Computed values

When tetragonal Fe4CoB2P (space group I4/mcm) is calculated with r2SCAN, the energy above the hull (EAH) is 59 meV/atom, the cohesive energy (E_coh) is 5.16 eV atom⁻¹, the density of states at the Fermi level is 0.79 per eV per atom, the unrenormalized Sommerfeld coefficient γ_0 is 14.88 mJ/(mol K²) and the mass density is 7.35 g/cm3.
We ran r2SCAN on orthorhombic NiRh2Cu (space group Pmm2) and found that its energy above the hull (EAH) is 69 meV/atom, its cohesive energy (E_coh) is 4.79 eV atom⁻¹, its density of states at the Fermi level is 1.16 per eV per atom, its unrenormalized Sommerfeld coefficient γ_0 is 10.92 mJ/(mol K²) and its mass density is 10.8 g/cm3.
We ran r2SCAN on CsCa(CO3)2 (space group C2/c) and found that its energy above the hull (EAH) is 65 meV/atom, its cohesive energy (E_coh) is 5.45 eV atom⁻¹, its density of states at the Fermi level is 0.52 per eV per atom, its unrenormalized Sommerfeld coefficient γ_0 is 12.3 mJ/(mol K²) and its mass density is 3.07 g/cm3.
We ran r²SCAN+rVV10 on silicon-boron-nitrogen glass (11 at.% Si, 80 at.% B and 9 at.% N, 1.850 g/cm3) (remark: a learned potential made the glass) and found that its vibrational entropy (300 K) is 1.189 k_B per atom and its E_ZPE is 112 meV/atom.
When orthorhombic TaRh2(0 0 1) surface (space group Cmcm) (3.9 Å thick layer) is calculated with PBEsol+DMFT, the electronic heat capacity coefficient is 9.447 mJ/(mol K²).
When orthorhombic Rb2Pd3S4 (space group Fddd) is calculated with r2SCAN, the C_V,m at 50 K is 80.1 J/(mol K), the C_V,m at 100 K is 137.7 J/(mol K), the C_V,m at 200 K is 191.7 J/(mol K), the C_V,m at 298 K is 207.9 J/(mol K), the C_V,m at 600 K is 220.5 J/(mol K) and the C_V,m at 1000 K is 223.2 J/(mol K).
When Ba3ZnIr2O9 (space group P63/mmc) is calculated with r2SCAN, the C_V,m at 50 K is 75 J/(mol K), the C_V,m at 100 K is 164 J/(mol K), the C_V,m at 200 K is 266 J/(mol K), the C_V,m at 298 K is 312 J/(mol K), the C_V,m at 600 K is 356 J/(mol K) and the C_V,m at 1000 K is 368 J/(mol K).
We ran r2SCAN on Sr2PtAuGa4 (space group Amm2) and found that its energy above the hull (EAH) is 57 meV/atom, its cohesive energy (E_coh) is 3.70 eV atom⁻¹, its density of states at the Fermi level is 0.39 per eV per atom, its unrenormalized Sommerfeld coefficient γ_0 is 7.44 mJ/(mol K²), its mass density is 7.97 g/cm3 and its formation energy E_f calculated with spin–orbit coupling (SOC) is -0.695 eV atom⁻¹.
When orthorhombic Y6Pd2Au (space group Immm) is calculated with r2SCAN, the energy above the hull (EAH) is 44 meV/atom, the cohesive energy (E_coh) is 4.65 eV atom⁻¹, the density of states at the Fermi level is 0.91 per eV per atom, the unrenormalized Sommerfeld coefficient γ_0 is 19.17 mJ/(mol K²), the mass density is 6.73 g/cm3 and the formation energy E_f calculated with spin–orbit coupling (SOC) is -0.618 eV atom⁻¹.
When tetragonal Ti3PdZn4 (space group P4/mmm) is calculated with r2SCAN, the energy above the hull (EAH) is 71 meV/atom, the cohesive energy (E_coh) is 3.31 eV atom⁻¹, the density of states at the Fermi level is 0.39 per eV per atom, the unrenormalized Sommerfeld coefficient γ_0 is 7.44 mJ/(mol K²) and the mass density is 7.06 g/cm3.
We ran r2SCAN on MgPd6Zn (space group P4/mmm) and found that its energy above the hull (EAH) is 35 meV/atom, its cohesive energy (E_coh) is 3.86 eV atom⁻¹, its density of states at the Fermi level is 1.00 per eV per atom, its unrenormalized Sommerfeld coefficient γ_0 is 18.88 mJ/(mol K²) and its mass density is 10.18 g/cm3.
When WPd2Pt (space group P4mm) is calculated with r2SCAN, the energy above the hull (EAH) is 53 meV/atom, the cohesive energy (E_coh) is 5.60 eV atom⁻¹, the density of states at the Fermi level is 0.79 per eV per atom, the unrenormalized Sommerfeld coefficient γ_0 is 7.44 mJ/(mol K²), the mass density is 16.24 g/cm3 and the formation energy E_f calculated with spin–orbit coupling (SOC) is -0.129 eV atom⁻¹.